Compound  Space group  Theory  Mean absorption of a small sphere in water from 700 to 1350 nm [μm² per μm³]  Mean absorption of a small sphere in water from 400 to 700 nm [μm² per μm³]
SrPdCd2  Cmcm  DFT-r2SCAN  4.4  28.3
Sn3Sb2Te3  Pm-3m  DFT-r2SCAN  2.7  8.4